Calculated properties

According to PET-OMat-S (machine-learned potential), Hf2InN (R-3m, No. 166) has a unit-cell volume (hexagonal axes, Z = 3) of 203.6 Å³.
At the DFT-PBE level, RbCuS (P63/mmc) shows a unit cell volume of 144.2 Å³, a number of formula units Z of 2 and a volume per atom of 24.04 Å³.
At the r2SCAN+rVV10 level, HgTiO3 (R-3c, No. 167) shows a conventional cell volume (hexagonal axes, Z = 6) of 339.6 Å³ and a volume per atom of 11.32 Å³.
According to DFT (r2SCAN), Nb5Ru10ZnB4 (P4/m) has a unit cell volume (Z = 1) of 260.4 Å³.
At the r2SCAN+rVV10 level, Be7C2N2 (Fd-3m, No. 227) shows a unit cell volume of 589.6 Å³ and a number of atoms in the cell of 88.
According to DFT (r2SCAN), Sc3ZrGe2C2 (P3m1) has a cell volume V (8 atoms) of 132.8 Å³.
According to DFT (r2SCAN), Au2GeSe2Te (Imm2, No. 44) has a unit cell volume of 324.3 Å³ and a number of formula units Z of 2.
At the DFT (r2SCAN) level, Ta3Nb4Mo (Im-3m) shows a volume of the unit cell of 282.7 Å³ and a number of atoms in the cell of 16.
According to DFT (r2SCAN), Pd3AuCd4 (P4/mmm, No. 123) has a unit cell volume (8 atoms) of 139.3 Å³.
According to DFT (r2SCAN), MgPbSn4Se3S3 (P2/m) has a volume of the conventional unit cell (Z = 1) of 307.3 Å³ and a volume per atom of 25.61 Å³.
At the DFT (r2SCAN) level, In2Al4N5As (Cm) shows a unit cell volume of 327.2 Å³ and a number of formula units Z of 2.
At the AM05 level, AgPtNiZn (I-4m2, No. 119) shows a unit-cell volume of 110.1 Å³ and a number of formula units Z of 2.
According to DFT (r2SCAN), ordered GaP0.25As0.75 (Amm2, No. 38) has a unit-cell volume of 353.5 Å³, a number of atoms in the cell of 16 and a volume per atom of 22.09 Å³.
At the r2SCAN+U level, K2Ti3F11 (Pmm2) shows a cell volume V (16 atoms) of 264.8 Å³.
According to OFR2, Nb6FePd (Pm-3, No. 200) has a volume of the conventional unit cell (8 atoms) of 131.5 Å³ and a volume per atom of 16.44 Å³.
At the hybrid DFT (HSE06) level, MnMo5 (Cmmm, No. 65) (remark: not the ground state) shows a unit cell volume of 184.3 Å³ and a number of formula units Z of 2.
At the r2SCAN+SOC level, WMo3N4 (P-3m1) shows a cell volume (8 atoms) of 80.10 Å³ and a volume per atom of 10.01 Å³.
According to DFT (r2SCAN), Mg2NbNi3As3 (P3m1, No. 156) has a cell volume V of 141.0 Å³, a number of atoms in the cell of 9 and a volume per atom of 15.67 Å³.
At the rigid-ion Morse (force field) level, Zn12Si5GeO24 (P1, No. 1) shows a unit-cell volume of 525.3 Å³ and a number of formula units Z of 1.
According to DFT (r2SCAN), spinel MgIn2O4 (Fd-3m) has a unit cell volume (56 atoms) of 715.1 Å³.
At the B3LYP level, Ba5Ta4O15 (P-3m1, No. 164) shows a volume of the unit cell (24 atoms) of 356.2 Å³ and a volume per atom of 14.84 Å³.
At the DFT-PBEsol level, Pt5In (P-62m, No. 189) shows a cell volume (6 atoms) of 94.28 Å³.
According to PET-OMat-S (machine-learned potential), RuIrAg2Al5 (Pmm2) has a volume of the conventional unit cell (Z = 1) of 167.6 Å³ and a volume per atom of 18.62 Å³.
At the DFT-PBEsol level, TiSnSb (Pnma, No. 62) shows a volume of the conventional unit cell (12 atoms) of 254.0 Å³.